First-principles data

Zr2Te3Se (Cm, No. 8) / PBEsol / volume of the unit cell: 292.9 Å³ / number of formula units Z: 2 / volume per atom: 24.41 Å³
InSeI (indium selenoiodide) (P3m1, No. 156) / r²SCAN+rVV10 / volume of the unit cell: 103.3 Å³ / number of formula units Z: 1
Sc3RuGa3Ge2 (P-62m) / r2SCAN / volume of the unit cell: 156.2 Å³ / number of formula units Z: 1
LaLuAg2Cu2Zn6 (Imm2, No. 44) / r²SCAN+D4 / volume of the unit cell: 408.6 Å³ / number of atoms in the cell: 24 / volume per atom: 17.02 Å³
Ni5Ge4O13 (C2, No. 5) / r²SCAN+U / volume of the unit cell (Z = 2): 499.8 Å³
KNaGeF6 (F-43m, No. 216) / PBE / volume of the unit cell: 570.0 Å³ / number of atoms in the cell: 36
Ba2MnO2(CO3) (Pmc21, No. 26) / r2SCAN / volume of the unit cell: 266.2 Å³ / number of atoms in the cell: 18
CrRu3 (Pmmn, No. 59) / r2SCAN / volume of the unit cell: 104.2 Å³ / number of formula units Z: 2
CrO2 (chromium dioxide) (Pa-3, No. 205) / TM / volume of the unit cell: 105.3 Å³ / number of atoms in the cell: 12
CaSn3 (Pm-3m, No. 221) / r2SCAN / volume of the unit cell: 106.6 Å³ / number of atoms in the cell: 4
chalcopyrite BeSiP2 / r²SCAN+rVV10 / volume of the unit cell (Z = 4): 265.6 Å³ / volume per atom: 16.60 Å³
Ti3Ta (Pmmn, No. 59) / PBEsol / volume of the unit cell (8 atoms): 135.2 Å³